Simulation summary

Compound & Symmetry & Case & Functional & Remark & Result \\
\hline
SrPdP₂ & Cmcm & - & r²SCAN & - & unscreened Drude plasma energy 4.56 eV; lowest bare plasma energy over all polarisations 2.53 eV; lowest plasmon energy 15.17 eV; −Re(ε)/Im(ε) at a wavelength of 633 nm 0.55; solar absorptance of an opaque sample 43 % \\
CaPd₄Si₂(111) & P4₂/mnm & - & r²SCAN & - & surface energy 1.41 J m⁻² \\
LaSeF & P6̄m2 & - & r²SCAN & - & n (E ⊥ c) 2.376; n (E ∥ c) 2.475 \\
Ba₄Ga₂TiTeO₁₂ & C2/m & - & r²SCAN & - & formation energy -2.61 eV/atom \\
Li₄CoH₆ & P4/mnc & - & r²SCAN & has imaginary modes; without LO-TO splitting & highest Γ-point phonon frequency 1562 cm-1 \\
ZrPd3B & Pm-3m & - & HSE06 & - & V/N 14.9 Å^3/atom \\
Zr₅Co₂Ga & I4/mcm & Sn_Ga center, 1 in 4 & PBEsol & - & N(E) within ~0.4 eV of EF 1.198 states/eV per atom \\
LaNi₄Pb & Cmmm & - & MACE-MPA-0 (machine-learned potential) & - & bulk modulus B0 104 GPa \\
K₂BaCd₂Te₄(010) & C2/m & 6.9 Å film & r²SCAN & - & valence band maximum below the vacuum level 3.26 eV \\
Sc₆NpO₁₂ & R3̄ & 237Np Mössbauer resonance & r²SCAN & - & Np Mössbauer shift δ (w.r.t. NpAl₂) -64 mm/s \\
HfZr₅Ru₄ & P4/mmm & - & r²SCAN & - & DOS at the Fermi level 0.44 per eV per atom \\
Zr2AuP & R-3m & - & r²SCAN & - & orbital-resolved DOS at EF for Zr 4d (eV⁻¹ per Zr atom) 0.63; orbital-resolved DOS at EF for Au 5d (eV⁻¹ per Au atom) 0.095; orbital-resolved DOS at EF for P 3p (eV⁻¹ per P atom) 0.041 \\
Ag2Te2Se & C2/m & - & PBEsol & - & N(E) within ~0.2 eV of EF 0.525 states/eV per atom \\
Rb₂Pd₃S₄ & Fddd & - & r2SCAN shifted to the HSE06 gap & - & static refractive index n(0) 2.50; ε_inf 6.23; refractive index at a wavelength of 589 nm 2.84; birefringence in the long-wavelength limit 0.012; optical anisotropy Δn (589 nm) 0.187; E_onset (direct absorption, α = 1/μm) 2.42 eV \\
Ag₂GeSe₂S & Cmc2₁ & - & HSE06 & - & ε_inf 7.30; n 2.70; birefringence Δn 0.091; optical reflectivity at photon energies below Eg 0.211; electronic polarizability volume 23.2 Å³ per formula unit \\
cubic YZn(100)/cubic Co(100) interface, coincidence cell 3 & - & - & r2SCAN+rVV10 & - & interface separation energy 3.64 J m⁻²; shortest nearest-neighbour distance across the interface 2.42 Å; work function difference (YZn minus Co) -0.194 eV \\
TiPoO₄ & Cmc2₁ & - & r2SCANh & - & V/N 12.6 Å^3/atom \\
Ca₂MnNi₂ & C2/m & - & r²SCAN & - & mean Ca Bader volume 14.7 Å^3; mean Mn Bader volume 21.8 Å^3; mean Ni Bader volume 23.7 Å^3 \\
hexagonal BN & - & nearest-neighbor Mg_B–C_N pair & r²SCAN & C_N–Mg_B(-1) has rearranged away from the named sites; C_N–Mg_B(-2) has rearranged away from the named sites & (−1/−2) defect level above the top of the valence band 2.33 eV \\
Ba3SrFe2O9 & P-3m1 & - & r2SCAN+U & - & V/N 14.0 Å^3/atom \\
BaInBi₃ & Pmn2₁ & - & r2SCAN+rVV10 & - & theoretical bandgap 0.00 eV \\
WMoSe₂Te₂ & P3̄m1 & As_Te center (site 2 of 2), 1 in 16 & HSE06+D3(BJ) & doubtful: it includes the strain energy of another functional's geometry & ΔE_sub 0.79 eV \\
MgLaNi2P2 & P-3m1 & -1.5% biaxial strain in the (11-20) plane & MACE-MPA-0 (machine-learned potential) & - & V/N 16.2 Å^3/atom \\
Mg2B24C & P-4n2 & at 300 K & r²SCAN & - & lattice thermal conductivity along the a axis 9.4 W m-1 K-1; lattice thermal conductivity along the b axis 9.4 W m-1 K-1; lattice thermal conductivity along the c axis 17 W m-1 K-1 \\